- Gd2ZnGa3 (space group Cm), 155Gd Mössbauer resonance: r²SCAN site-averaged isomer shift δ_IS (rel. to SmPd3 source) 0.51 mm/s
- Gd8CrTe13Cl (space group Cmc2_1), 155Gd Mössbauer resonance: r²SCAN+rVV10 site-averaged isomer shift δ_IS (rel. to SmPd3 source) 0.62 mm/s